G-type La2Si2O7, O 1s core level / HSE06 hybrid DFT / binding energy from the valence band top 526.83 eV
orthorhombic Al3GaN4 in Pmn2_1, N 1s core level, reference: TiN, in space group 225 / r2SCAN meta-GGA / binding energy from the valence band top 394.97 eV / binding energy shift -2.20 eV / initial state part of the shift -3.63 eV / screening part of the shift 1.42 eV
trigonal AlGaAg2O4 in P-3m1, Ag 3d5/2 core level / HSE06 hybrid DFT / binding energy from the valence band top 365.05 eV
inverse perovskite Sr3GeO in Pnma, Sr 3d core level, reference: strontium, in space group 225 / r2SCAN meta-GGA / binding energy from the valence band top 133.42 eV / binding energy shift -0.78 eV / initial state part of the shift -1.28 eV / screening part of the shift 0.50 eV
Gd2Ti2O7 in Fd-3m, O 1s core level, reference: IrO2, in space group 136 / r2SCAN meta-GGA / binding energy from the valence band top 527.68 eV / binding energy shift -2.32 eV / initial state part of the shift -3.46 eV / screening part of the shift 1.14 eV
calcite-type FeBO3 in R-3c, O 1s core level / r2SCAN+U / binding energy from the valence band top 528.79 eV
CdI2-type ZrSe2, Zr 3d core level, reference: zirconium, in space group 194 / r2SCAN meta-GGA / binding energy from the valence band top 180.48 eV / binding energy shift 1.68 eV / initial state part of the shift 0.92 eV / screening part of the shift 0.76 eV
brannerite-type V2CuO6 in C2/m, O 1s core level, reference: IrO2, in space group 136 / r2SCAN meta-GGA / binding energy from the valence band top 528.38 eV / binding energy shift -1.62 eV / initial state part of the shift -2.42 eV / screening part of the shift 0.80 eV